Simulation summary

Compound & Symmetry & Functional & Result \\
\hline
Hf2Nb2Cu & I4/mmm & r²SCAN+SOC & unit cell volume 182.3 Å³; number of atoms in the cell 10 \\
K$_2$O$_6$ICl & Pm, no. 6 & MACE-MPA-0 (machine-learned potential) & cell volume V 203.3 Å³; number of formula units Z 1 \\
Mo8SiGe3 & P422 & PET-MAD-S 1.6 (machine-learned potential) & volume of the unit cell (12 atoms) 179.5 Å³; volume per atom 14.96 Å³ \\
Ta$_2$VN$_3$ & Amm2, no. 38 & optB86b-vdW & volume of the conventional unit cell 121.6 Å³; number of atoms in the cell 12; volume per atom 10.14 Å³ \\